Computed values

HSEsol run on tetragonal Nb₅Ge₃ finished: total magnetic moment = 0.00 μB per formula unit
revPBE+D3 run on AlB2-type MnB₂ in P6/mmm, no. 191 (remark: in its own antiferromagnetic order) finished: total magnetic moment = 0.00 μB per formula unit
r²SCAN run on Cu₂ZnAlS₄ in I4̄2m, no. 121 finished: total magnetic moment = 0.00 μB per formula unit
GGA-PBEsol run on NbCo₇ in Fm3̄m, no. 225 finished: total magnetic moment = 8.32 μB per formula unit
r2SCAN+rVV10 run on CsKO in F-43m finished: total magnetic moment = 0.00 μB per formula unit
r²SCAN run on MgPt2Zn in I4/mmm finished: total magnetic moment = 0.00 μB per formula unit
r²SCAN run on Cr₂AgCu in P4/mmm, no. 123 finished: total magnetic moment = 0.00 μB per formula unit
r²SCAN run on Sr₃Al₂O₆ in R3, no. 146 finished: total magnetic moment = 0.00 μB per formula unit
GGA-PBE run on D03 Fe₃Si finished: total magnetic moment = 5.01 μB per formula unit
rev-vdW-DF2 run on Pt₃Se₄ in R3̄m, no. 166 finished: total magnetic moment = 0.00 μB per formula unit
r²SCAN run on Zn₈TeSe₇ in F4̄3m, no. 216 finished: total magnetic moment = 0.00 μB per formula unit
SCAN+rVV10 run on TaCrSiC₃ in P3m1, no. 156 (remark: another spin order may be lower) finished: total magnetic moment = 2.47 μB per formula unit
GGA-PBE run on NaTaH₆ in P4/nbm, no. 125 finished: total magnetic moment = 0.00 μB per formula unit
HSE06 run on chalcopyrite AgAlS₂ finished: total magnetic moment = 0.00 μB per formula unit
r²SCAN run on MoNi₅ in P6̄2m, no. 189 finished: total magnetic moment = 0.71 μB per formula unit
r²SCAN run on CaSn5 in P-3m1 finished: total magnetic moment = 0.00 μB per formula unit
PBE+U run on PbFeCr4O8 in I-4m2 (remark: another spin order may be lower) finished: total magnetic moment = 4.00 μB per formula unit
r²SCAN run on Tm₃Al₂ in P4₂/mnm, no. 136 (remark: 4f moments left out) finished: total magnetic moment = 0.00 μB per formula unit
TASK run on FeTeCl₇ in P1, no. 1 (remark: other calculations of this phase find no net moment) finished: total magnetic moment = 5.00 μB per formula unit
r²SCAN run on TaMoCo4 in F-43m finished: total magnetic moment = 7.60 μB per formula unit
r²SCAN run on Cd₅OS₄ in I4̄m2, no. 119 finished: total magnetic moment = 0.00 μB per formula unit
r2SCAN+rVV10 run on KAgZrTe₂S in P2₁/m, no. 11 finished: total magnetic moment = 0.00 μB per formula unit
r2SCAN+D4 run on Bi₂O₃ in Pnma, no. 62 finished: total magnetic moment = 0.00 μB per formula unit
GGA-PBE run on Ba4FeNiO8 in Pc (remark: another spin order may be lower) finished: total magnetic moment = 6.00 μB per formula unit
PBEsol+SOC run on Ca₂MnO₃ in Immm, no. 71 finished: total magnetic moment = 0.00 μB per formula unit
r2SCAN+U run on NaV₃O₈ in C2/c, no. 15 finished: total magnetic moment = 0.00 μB per formula unit
r²SCAN run on LiPO₃ in Cc, no. 9 finished: total magnetic moment = 0.00 μB per formula unit
HSEsol run on Ni-diopside (CaNiSi₂O₆) (remark: other calculations of this phase find no net moment) finished: total magnetic moment = 2.0 μB per formula unit
r²SCAN run on RhOCl in F4̄3m, no. 216 finished: total magnetic moment = 0.00 μB per formula unit
HSE06 run on alpha-Ga₄GeO₈ in C2/m, no. 12 finished: total magnetic moment = 0.00 μB per formula unit
GGA-PBEsol run on Tl₂MnBrCl₅ in I4mm, no. 107 (remark: another spin order may be lower) finished: total magnetic moment = 3.00 μB per formula unit
r²SCAN run on EuCuSF in P4/nmm, no. 129 finished: total magnetic moment = 7.0 μB per formula unit